With r²SCAN+rVV10, we obtain for orthorhombic K$_{2}$Cu$_{2}$VTe$_{4}$ [C222, No. 21] a unit cell volume (18 atoms) of 511.6 Å³. With GGA-PBEsol, we obtain for B2 ScZn a unit cell volume of 36.00 Å³, a number of formula units Z of 1 and a volume per atom of 18.00 Å³. Calculations on delafossite-type CuNbN$_{2}$ with r²SCAN yield a unit cell volume (hexagonal axes, Z = 3) of 148.7 Å³. With PET-OMAD-S (machine-learned potential), we obtain for trigonal SrAg$_{2}$SeTe [P3m1, No. 156] a unit cell volume (Z = 1) of 129.6 Å³. Calculations on monoclinic K$_{2}$Cd$_{2}$STe$_{2}$ [C2/m, No. 12] with GGA-PBEsol yield a unit cell volume (Z = 2) of 455.3 Å³ and a volume per atom of 32.52 Å³. With N12, we obtain for orthorhombic CdSnPAs [I2$_{1}$2$_{1}$2$_{1}$, No. 24] a unit cell volume (Z = 4) of 421.1 Å³. With GGA-PBEsol, we obtain for orthorhombic ordered K$_{0.5}$Na$_{0.5}$Al$_{0.5}$Ga$_{0.5}$Te$_{2}$ [I222, No. 23] a unit cell volume of 471.2 Å³ and a number of atoms in the cell of 16. With r²SCAN+D3(BJ)-ATM, we obtain for tetragonal Ca$_{4}$Zn$_{3}$In [I4/mmm, No. 139] a unit cell volume (Z = 2) of 399.4 Å³. Calculations on tetragonal dipotassium tellurate [I4/mmm, No. 139] with MACE-MPA-0 (machine-learned potential) yield a unit cell volume of 225.6 Å³ and a number of atoms in the cell of 14. Calculations on cubic WAl$_{2}$ [Fm$\bar{3}$m, No. 225] with GGA-PBE yield a unit cell volume of 227.6 Å³, a number of atoms in the cell of 12 and a volume per atom of 18.97 Å³. With r²SCAN, we obtain for orthorhombic BeHgCdSe$_{3}$ [Imm2, No. 44] a unit cell volume of 296.1 Å³, a number of atoms in the cell of 12 and a volume per atom of 24.68 Å³. Calculations on hexagonal YTiNi$_{4}$Ga$_{2}$ [P$\bar{6}$m2, No. 187] with r²SCAN+rVV10 yield a unit cell volume of 115.4 Å³ and a number of atoms in the cell of 8.